r²SCAN+rVV10 gives ordered In0.5Al0.5Se [P-1] a volume of the conventional unit cell of 213.9 Å³, a number of atoms in the cell of 8 and a volume per atom of 26.74 Å³. rigid-ion Morse (force field) gives ordered NiZr0.5Ti0.5O3 [R3] a unit cell volume (hexagonal axes, 30 atoms) of 331.4 Å³. SevenNet-0 (machine-learned potential) predicts that GeSb2STe3 [Imm2] has a cell volume V (14 atoms) of 432.0 Å³. SCAN predicts that In2SbSe [P4/mmm] has a cell volume (4 atoms) of 104.3 Å³ and a volume per atom of 26.07 Å³. MACE-MPA-0 (machine-learned potential) predicts that ordered Rb0.5K0.5AgTe [P-3m1] has a conventional cell volume (6 atoms) of 208.7 Å³ and a volume per atom of 34.79 Å³. DFT (PBE) gives Ta2O5 [Cmmm] a conventional cell volume (Z = 2) of 198.0 Å³ and a volume per atom of 14.15 Å³. DFT (PBE) predicts that CaNiGeH [P4/nmm] has a volume of the unit cell (Z = 2) of 123.7 Å³. rev-vdW-DF2 gives NbIr [P4/mmm] a cell volume V (2 atoms) of 31.68 Å³ and a volume per atom of 15.84 Å³. r²SCAN+rVV10 gives CaNi4As2 [P42/mnm] a volume of the unit cell of 193.1 Å³ and a number of formula units Z of 2. DFT (PBE) predicts that PbFe2O4 [Cc] has a volume of the conventional unit cell (28 atoms) of 447.3 Å³. DFT-LDA gives CdGaAsSe [R3m] a cell volume V (hexagonal axes) of 293.6 Å³ and a number of atoms in the cell of 12. PET-MAD-S 1.6+D3(BJ) (machine-learned potential) gives CdI2-type hafnium(IV) selenide a unit cell volume of 75.33 Å³ and a number of formula units Z of 1. DFT-LDA gives GaBNAs [P3m1] a unit-cell volume of 54.88 Å³ and a number of formula units Z of 1. MACE-MPA-0 (machine-learned potential) gives TiVO4 [Pc] a volume of the unit cell (Z = 2) of 127.2 Å³ and a volume per atom of 10.60 Å³. r2SCAN meta-GGA gives ScPt5 [P6/mmm] a unit cell volume (6 atoms) of 105.4 Å³. HSE06 hybrid DFT gives SmNiRuGe2 [I-4m2] (remark: doubtful: the cell isn't fully relaxed) a conventional cell volume of 179.1 Å³ and a number of formula units Z of 2.